Within PET-OMat-S (machine-learned potential), CaSiP2 (I-42d) is found to have a maximum zone-centre vibrational frequency of the computational cell of 485.4 1/cm.
Within DFT-r2SCAN, cubic barium metastannate (Pm-3m) is found to have a maximum zone-centre vibrational frequency of the computational cell of 754.0 1/cm.
Pd3NiSi4 (I4mm) was studied in SevenNet-0 (machine-learned potential), where its maximum zone-centre vibrational frequency of the computational cell equals 361.1 1/cm.
Mn2LaGe2N (Cmmm) ((001) plane strained biaxially by -2%) was studied in PET-OMat-S (machine-learned potential), where its maximum zone-centre vibrational frequency of the computational cell equals 478.7 1/cm, its E(ε) − E(0) equals 6.023 meV/atom and its direction-averaged in-plane stress σip (positive for tension) equals -3.107 GPa.